Calculated properties

r2SCAN meta-GGA run on Ho4NiGa12 in No. 229 finished: intensity reflection coefficient at 450 nm = 65 %, intensity reflection coefficient at 550 nm = 66 %, intensity reflection coefficient at 633 nm = 64 %, intensity reflection coefficient at 650 nm = 64 %
r2SCAN+rVV10 run on lithium azide (LiN3) in No. 12, (010) facet, film 11.5 angstroms in thickness finished: valence band maximum below the vacuum level = 6.02 eV
r2SCAN+SOC run on Hf3ZrGe4Sb4 in I4mm, at 3 GPa finished: volume = 20.3 Å³ per atom
r2SCAN meta-GGA run on Sc5InSi2 in No. 140 finished: shear modulus = 53.7 GPa, elastic modulus = 131 GPa, Poisson's coefficient ν = 0.22, crystal density = 3.90 g/cm³, hydrostatic bulk modulus = 78.6 GPa, universal anisotropy index A^U = 0.32
r2SCAN meta-GGA run on Zr2Mo2Si in C2/m finished: crystal density = 7.53 g/cm³, formation energy with respect to competing phases = 144 meV atom⁻¹, cohesive energy (E_coh) = 5.84 eV per atom, density of states at the Fermi energy = 0.65 per eV per atom
rev-vdW-DF2 run on In5Ga3Se8 in No. 156 (remark: doubtful: the gap is so narrow that the bands may be inverted) finished: average electron effective mass = 0.07 mₑ
r2SCAN meta-GGA run on α-Bi2O3 in P21/c finished: optical dielectric constant calculated with r2SCAN = 5.92
r2SCAN meta-GGA run on Mg2AuGa in No. 11 finished: formation energy = -0.40 eV per atom
r2SCAN shifted to the HSE06 gap run on Li4AsF in Cmc21 finished: direct optical absorption onset E_onset at 1 μm⁻¹ = 3.36 eV, computed absorption onset relative to the band gap = 0.77 eV, direct optical absorption onset E_onset at 10 μm⁻¹ = 3.63 eV, direct optical absorption coefficient α at λ = 589 nm = 0.00 per μm, limiting efficiency of a 0.5-micrometre-thick solar cell based on the direct absorption spectrum = 2.3 %
r2SCAN+rVV10 run on I4/mcm SrS2(112) on Fm-3m CrN(100) finished: work per unit area to separate the interface into two free surfaces = 1.12 J/m², shortest nearest-neighbor distance across the interface = 2.38 Å, potential step due to the interface dipole = -0.714 eV
r2SCAN meta-GGA run on Y2GeO4(CO3) in No. 2 finished: per-atom electron population of the occupied C(2p) states = 1.4, band center ε_2p − E_VBM of occupied C states = -6.02 eV, per-atom electron population of the occupied O(2p) states = 4.9, band center ε_2p − E_VBM of occupied O states = -2.71 eV
HSE06 hybrid DFT run on C24H34N4NiS4 in No. 2 finished: computed minimum direct band gap = 3.63 eV, bandgap calculated with spin–orbit coupling (SOC) = 3.59 eV
r2SCAN meta-GGA run on ScZnGa in Imm2 finished: minimum Zn–Ga interatomic distance = 2.48 Å, minimum Sc–Zn interatomic distance = 2.87 Å
r2SCAN+SOC run on Sr3GeO in No. 74, hole carriers (remark: The undoped crystal's own electrons and holes change the coefficient by 10 μV/K or more up to 10¹⁸ per cm³ at 600 K and up to 10¹⁹ at 900 K, and the second set's often at heavier doping and lower temperature too. Those values hang on the gap, and on giving electrons and holes the same relaxation time. r2SCAN usually makes a gap too narrow. HSE06 gives these bands a gap of 0.56 eV) finished: absolute Seebeck coefficient S(T = 300 K) at doping level N = 1e+18 cm⁻³ = 322 μV/K, absolute Seebeck coefficient S(T = 300 K) at doping level N = 1e+19 cm⁻³ = 168 μV/K, absolute Seebeck coefficient S(T = 300 K) at doping level N = 1e+20 cm⁻³ = 77 μV/K, absolute Seebeck coefficient S(T = 300 K) at doping level N = 1e+21 cm⁻³ = 25 μV/K
r2SCAN+rVV10 run on C18H22N8O2S2 in No. 2 finished: average electron effective mass = 3.00 mₑ
r2SCAN+SOC run on Ag2ZrCl6 in No. 148 finished: r²SCAN bandgap including SOC = 2.90 eV
r2SCAN meta-GGA run on HfMoAl6 in P4/mmm finished: magnitude of e²qQ/h at the Mo site = 7.78 MHz, highest pure quadrupole resonance frequency of molybdenum = 2.33 MHz
r2SCAN+rVV10 run on Bi3TeBr7 in No. 156 finished: volume = 35.3 Å³ per atom
r2SCAN+rVV10 run on ZrAl3 (001) (I4/mmm) deposited on LaSeF (10-10) (P6_3/mmc) (remark: this method failed a lab check: work of separation) finished: work per unit area to separate the interface into two free surfaces = 0.58 J/m²
r2SCAN meta-GGA run on MgAu6Sn in P4/mmm (remark: metallic, and in good metals electrons carry most of the heat) finished: Pugh's ratio B/G = 12.2, longitudinal speed of sound = 2.93 km/s, shear wave velocity = 0.80 km/s, v_m = 0.91 km/s, Debye temperature = 103 K, κ_ph,min = 0.36 W/(m K)
r2SCAN shifted to the HSE06 gap run on KLaCr2O8 in P21/c finished: refractive index in the long-wavelength limit = 2.02, ε_inf = 4.10, index of refraction n for 589 nm light = 2.10, Δn(λ → ∞) = 0.097, birefringence (λ = 589 nm) = 0.109, Abbe number = 19
DFT (PBEsol) run on 2H-LiTaS2 finished: directional harmonic mean hole mass ⟨1/m_h*⟩⁻¹ = 0.612 mₑ
r2SCAN+U run on Ba2NpO5 in No. 15 finished: energy above the convex hull = 0.0 meV atom⁻¹, crystal density = 6.81 g/cm³
r2SCAN meta-GGA run on TiPt8 in I4/mmm finished: ratio of absorption cross-section to particle volume for a small sphere suspended in water at wavelengths of 400 to 700 nm = 8.9 μm²/μm³, ratio of absorption cross-section to particle volume for a small sphere suspended in water at wavelengths of 700 to 1350 nm = 3.2 μm²/μm³